Computed values

## interface of GaAs1−xSbx (x = 0.6875) with AlSb, coherently strained to (001)-oriented GaSb
HSE06 + SOC results
electron barrier from the first layer into the second: 0.769 eV
hole barrier from the first layer into the second: 0.387 eV
calculated first layer's gap: 0.300 eV
calculated second layer's gap: 1.456 eV

## BaSnO3/LaLuO3 on LaLuO3(001)
a dielectric-dependent hybrid + SOC results
remark: this method failed a lab check: barrier for electrons
electron barrier from the first layer into the second: 4.577 eV

## Ge/Si0.25Ge0.75 on Ge(001)
HSE06 + SOC results
electron barrier from the first layer into the second: -0.0783 eV
hole barrier from the first layer into the second: 0.150 eV
calculated first layer's gap: 0.716 eV
calculated second layer's gap: 0.788 eV

## GaAs0.3125Sb0.6875/In0.75Al0.25P on InP(001)
HSE06 + SOC results
electron barrier from the first layer into the second: 0.0556 eV
hole barrier from the first layer into the second: 1.05 eV
calculated first layer's gap: 0.652 eV
calculated second layer's gap: 1.76 eV

## interface of InP with MgSe1−xTex (x = 0.0625), coherently strained to (110)-oriented InP
HSE06 + SOC results
remark: this method failed a lab check: barrier for electrons
electron barrier from the first layer into the second: 0.755 eV

## interface of InxGa1−xAs (x = 0.25) with AlP, coherently strained to (001)-oriented GaAs
HSE06 + SOC results
electron barrier from the first layer into the second: -0.072 eV
hole barrier from the first layer into the second: 1.008 eV
calculated first layer's gap: 0.950 eV
calculated second layer's gap: 1.886 eV

## Ba0.5Pb0.5SnO3/SrHf0.75Sn0.25O3 on Ba0.5Pb0.5SnO3(001)
a dielectric-dependent hybrid + SOC results
remark: this method failed a lab check: barrier for electrons
electron barrier from the first layer into the second: 3.12 eV

## InAs0.4375P0.5625/InAs0.25P0.75 on InP(001)
HSE06 + SOC results
electron barrier from the first layer into the second: 0.084 eV
hole barrier from the first layer into the second: 0.113 eV
calculated first layer's gap: 0.896 eV
calculated second layer's gap: 1.094 eV

## interface of PbZrxTi1−xO3 (x = 0.25) with SrSnxTi1−xO3 (x = 0.75), coherently strained to (001)-oriented SrTiO3
a dielectric-dependent hybrid + SOC results
remark: this method failed a lab check: barrier for electrons
electron barrier from the first layer into the second: 1.422 eV

## interface of InxGa1−xAs (x = 0.75) with InxAl1−xAs (x = 0.5625), coherently strained to (001)-oriented InP
HSE06 + SOC results
electron barrier from the first layer into the second: 0.558 eV
hole barrier from the first layer into the second: 0.287 eV
calculated first layer's gap: 0.448 eV
calculated second layer's gap: 1.293 eV

## In0.125Ga0.875As/AlAs on GaAs(001)
HSE06 + SOC results
electron barrier from the first layer into the second: 0.248 eV
hole barrier from the first layer into the second: 0.634 eV
calculated first layer's gap: 1.09 eV
calculated second layer's gap: 1.97 eV

## β-Al0.75Ga1.25O3/β-Al1.25Ga0.75O3 on β-Al0.25Ga1.75O3(001)
a dielectric-dependent hybrid + SOC results
electron barrier from the first layer into the second: 0.464 eV
calculated first layer's gap: 5.806 eV
calculated second layer's gap: 6.407 eV

## interface of InxGa1−xAs (x = 0.3125) with AlAs, coherently strained to (110)-oriented GaAs
HSE06 + SOC results
electron barrier from the first layer into the second: 0.331 eV
hole barrier from the first layer into the second: 0.736 eV
calculated first layer's gap: 0.901 eV
calculated second layer's gap: 1.969 eV

## interface of In0.625Al0.0625Ga0.3125As with InxAl1−xAs (x = 0.5625), coherently strained to (001)-oriented InP
HSE06 + SOC results
electron barrier from the first layer into the second: 0.444 eV
hole barrier from the first layer into the second: 0.220 eV
calculated first layer's gap: 0.630 eV
calculated second layer's gap: 1.29 eV

## interface of InxAl1−xP (x = 0.375) with In0.1875Al0.8125As0.5625P0.4375, coherently strained to (001)-oriented GaAs
HSE06 + SOC results
electron barrier from the first layer into the second: 0.046 eV
hole barrier from the first layer into the second: -0.193 eV
calculated first layer's gap: 2.141 eV
calculated second layer's gap: 1.993 eV

## interface of ZnxCd1−xSe (x = 0.25) with Zn0.1875Cd0.125Mg0.6875Se, coherently strained to (001)-oriented InP
HSE06 + SOC results
electron barrier from the first layer into the second: 0.789 eV
hole barrier from the first layer into the second: 0.610 eV
calculated first layer's gap: 1.51 eV
calculated second layer's gap: 2.90 eV